Calculated properties

r2SCAN+rVV10 gives Ca<sub>3</sub>Sb<sub>3</sub>Sr<sub>2</sub> (#193) a log-log slope of magnetic moment versus volume of -0.10 and a bulk modulus of elasticity of 33.0 GPa. r²SCAN gives InMnNiPt (#216) a log-log slope of magnetic moment versus volume of 0.57 and a bulk modulus of elasticity of 152 GPa. r²SCAN gives FeMg<sub>3</sub>Rh<sub>4</sub> (#47) a log-log slope of magnetic moment versus volume of 0.55 and a bulk modulus of elasticity of 143 GPa. r²SCAN predicts that In<sub>3</sub>ScY<sub>5</sub> (#189) has a log-log slope of magnetic moment versus volume of -0.08 and a bulk modulus of elasticity of 57.5 GPa. r²SCAN gives CoNi2Ir (I-4m2) a log-log slope of magnetic moment versus volume of 0.88 and a bulk modulus of elasticity of 238 GPa. r²SCAN predicts that CoSc<sub>3</sub>Zn<sub>2</sub> (#123) has a log-log slope of magnetic moment versus volume of 1.25 and a bulk modulus of elasticity of 86.6 GPa. r²SCAN predicts that Ga<sub>4</sub>V<sub>2</sub>Y (#139) has a log-log slope of magnetic moment versus volume of 2.05 and a bulk modulus of elasticity of 99.9 GPa. r²SCAN predicts that Th3P4-type As<sub>4</sub>Pa<sub>3</sub> has a log-log slope of magnetic moment versus volume of 1.64 and a bulk modulus of elasticity of 106 GPa. r²SCAN gives Ga<sub>3</sub>Ni<sub>4</sub>V (#123) a log-log slope of magnetic moment versus volume of 1.82 and a bulk modulus of elasticity of 180 GPa. r²SCAN gives Ta2WFe (P4/mmm) a log-log slope of magnetic moment versus volume of 2.89 and a bulk modulus of elasticity of 222 GPa. r²SCAN gives MnP<sub>2</sub>V (#26) a log-log slope of magnetic moment versus volume of 2.12 and a bulk modulus of elasticity of 76.1 GPa. r²SCAN gives As<sub>4</sub>Eu<sub>3</sub>Pd<sub>4</sub> (#47) a log-log slope of magnetic moment versus volume of 0.04 and a bulk modulus of elasticity of 87.1 GPa. r2SCAN+U predicts that CoO<sub>7</sub>P<sub>2</sub> (#2) has a log-log slope of magnetic moment versus volume of 1.53 and a bulk modulus of elasticity of 74.7 GPa. r2SCAN+U predicts that Sr2FeNbO6 (Fm-3m) has a log-log slope of magnetic moment versus volume of 0.05 and a bulk modulus of elasticity of 173 GPa. r²SCAN gives Mn4Au2CN (P-3m1) a log-log slope of magnetic moment versus volume of 0.69 and a bulk modulus of elasticity of 133 GPa. r²SCAN predicts that CuIn<sub>3</sub>Ti<sub>12</sub> (#123) has a log-log slope of magnetic moment versus volume of 1.70 and a bulk modulus of elasticity of 103 GPa. r²SCAN predicts that CoIr<sub>2</sub>Si (#63) has a log-log slope of magnetic moment versus volume of 1.02 and a bulk modulus of elasticity of 246 GPa. r²SCAN predicts that RuPt7 (Fm-3m) has a log-log slope of magnetic moment versus volume of 3.39 and a bulk modulus of elasticity of 259 GPa. r²SCAN gives Co<sub>8</sub>Fe (#139) a log-log slope of magnetic moment versus volume of 0.56 and a bulk modulus of elasticity of 197 GPa. r²SCAN predicts that Fe<sub>2</sub>Ni<sub>6</sub>Rh (#12) has a log-log slope of magnetic moment versus volume of 0.49 and a bulk modulus of elasticity of 214 GPa. r2SCAN+rVV10 gives AsBa<sub>4</sub> (#8) a log-log slope of magnetic moment versus volume of -0.90 and a bulk modulus of elasticity of 14.9 GPa. r²SCAN gives YFeRuSi2 (I-4m2) a log-log slope of magnetic moment versus volume of 1.14 and a bulk modulus of elasticity of 148 GPa. r²SCAN gives Nb2Ni3Ru3 (Pmmm) a log-log slope of magnetic moment versus volume of 7.82 and a bulk modulus of elasticity of 255 GPa. r²SCAN predicts that CoMn2N2 (I4/mmm) has a log-log slope of magnetic moment versus volume of 1.02 and a bulk modulus of elasticity of 144 GPa.